DFT results

crystal & method & free energy of segregation to grain boundaries [eV] & segregation energy at the deepest site [eV] & volume added per dissolved atom [Å³] \\
\hline
Te solute in Ni at 600 K & DFT-r2SCAN & -0.867 & -1.07 & 9.11 \\